Calculations on Rb2CuCl4·2H2O (P4_2/mnm) with r²SCAN+U yield an energy above the convex hull of 1 meV atom⁻¹ and a crystallographic density Dx of 2.94 g/cc.

With r²SCAN, we obtain for NpO3 (I4/mcm) an energy above the convex hull of 0.0 meV atom⁻¹, a cohesive energy per atom of 6.19 eV atom⁻¹, a crystallographic density Dx of 6.60 g/cc and an E_form (SOC) of -3.020 eV atom⁻¹.

With r²SCAN+rVV10, we obtain for KTlPbO2 (C2/m) an energy above the convex hull of 55 meV atom⁻¹, a cohesive energy per atom of 3.58 eV atom⁻¹, a crystallographic density Dx of 6.99 g/cc and an E_form (SOC) of -1.108 eV atom⁻¹.

Calculations on C36H38 (P-1) with r²SCAN+rVV10 yield an energy above the convex hull of 142 meV atom⁻¹, a cohesive energy per atom of 4.97 eV atom⁻¹ and a crystallographic density Dx of 1.26 g/cc.

Calculations on In3MoO7 (P2_1) with r²SCAN+U yield an energy above the convex hull of 81 meV atom⁻¹ and a crystallographic density Dx of 6.87 g/cc.

Calculations on Rb3Np2PuS6 (C2/m) with r²SCAN+rVV10 yield an energy above the convex hull of 0.0 meV atom⁻¹, a cohesive energy per atom of 4.81 eV atom⁻¹, a crystallographic density Dx of 5.67 g/cc and an E_form (SOC) of -1.898 eV atom⁻¹.

With r²SCAN+U, we obtain for LiBaCeO3 (Cmcm) an energy above the convex hull of 18 meV atom⁻¹ and a crystallographic density Dx of 5.73 g/cc.